Calculated properties

PET-MAD-S 1.6 (machine-learned potential) predicts that Pb$_{3}$SnS$_{4}$ in C2/c has a total energy with respect to the C2/m configuration with 42% unlike-atom pairs of -0.633 meV/atom.